Simulation summary

formula; symmetry; functional; result
WZn7; Fm-3m, no. 225; LDA; "unit cell volume 423.2 Å³; number of atoms in the cell 32"
Ba8Ag2Sn; P1, no. 1; r²SCAN; unit-cell volume (Z = 1) 520.5 Å³
ZrTaAsS; P3m1, no. 156; r2SCAN+rVV10; unit-cell volume (Z = 1) 69.88 Å³
Mg3ZrO5; C2/m, no. 12; r²SCAN; "volume of the unit cell 356.4 Å³; number of atoms in the cell 36; volume per atom 9.900 Å³"
Hf3Ni8Ga; R3m, no. 160; r²SCAN; "unit cell volume (hexagonal axes, Z = 3) 469.8 Å³; volume per atom 13.05 Å³"
AlCu; Pmma, no. 51; GGA-PBEsol; unit cell volume (Z = 2) 51.83 Å³
NbO2; Fm-3m, no. 225; LDA; "unit-cell volume 116.9 Å³; number of formula units Z 4"
CoSn2; I4/mcm, no. 140; GGA-PBE; volume of the unit cell (12 atoms) 223.2 Å³
SrSc2HfO6; R3, no. 146; HISS; unit cell volume (hexagonal axes, 30 atoms) 383.1 Å³
TaMnRu2; P4/mmm, no. 123; HSE12s; cell volume (Z = 1) 59.15 Å³
Zr2NbSn; P4/mmm; r²SCAN; "unit cell volume 83.72 Å³; number of formula units Z 1; volume per atom 20.93 Å³"
HfVSe2Te2; P-3m1, no. 164; LDA; "unit-cell volume 135.5 Å³; number of atoms in the cell 6"